DFT results

When HfLu2N3 (No. 164) is calculated with DFT (r2SCAN), the volume is 12.6 Å^3/atom.
When Na3YP2O8 (No. 12) is calculated with DFT (r2SCAN), the volume is 12.4 Å^3/atom.